According to r2SCAN+D4, TeS2 [C2] (+3.6% (100) biaxial strain, out-of-plane dimension fixed) has a calculated bandgap of 1.19 eV.

According to hybrid DFT (HSE06), BiLa4As3 [Pmmm] has a calculated bandgap of 0.00 eV.